DFT results

We ran PET-MAD-S 1.6 (machine-learned potential) on CsMgZn3As3 [Pmm2, orthorhombic] (remark: without LO-TO splitting) and found that its top optical phonon is 309 cm⁻¹.
We ran PET-OMat-S (machine-learned potential) on the (11-20) surface of delta-Al3Ni2 [P-3m1] (4.0 Å film) and found that its surface energy is 1.60 J/m².
When NiPtZn [Cm, monoclinic] is calculated with r²SCAN, the net moment is 0.21 μB per atom.
We ran r²SCAN on V2CGe [R3m, rhombohedral] and found that its density of states within about 0.2 eV of the Fermi level is 0.645 states/eV per atom, its mean Fermi velocity is 2.946 10⁵ m/s, its Drude plasma energy (mean over directions) is 3.949 eV, its Drude plasma energy (in the basal plane) is 4.273 eV, its Drude plasma energy (along c) is 3.204 eV and its resistivity times mean free path, ρλ (mean over directions) is 12.70 10⁻¹⁶ Ω m².
We ran r²SCAN on Y2ZnO4 [Fd-3m, cubic] and found that its shear modulus is 65 GPa and its Young's modulus is 168 GPa.
When BaSr3Ag2 [C2/m, monoclinic] is calculated with r²SCAN, the mean Bader charge (Ba) is 0.89 e, the mean Bader charge (Sr) is 0.68 e and the mean Bader charge (Ag) is -1.46 e.
We ran r²SCAN+U on CaMg2VF8 [Cmmm, orthorhombic] and found that its volume is 12.4 Å³ per atom.
When CoPd4Au [Pmmm, orthorhombic] is calculated with r²SCAN, the plasma frequency is 5.43 eV, the rms Fermi velocity is 5.06 ×10⁵ m/s, the resistivity times mean free path is 10.6 ×10⁻¹⁶ Ω m², the lowest plasma frequency is 4.70 eV, the highest plasma frequency is 6.08 eV and the resistivity times mean free path along best axis is 7.61 ×10⁻¹⁶ Ω m².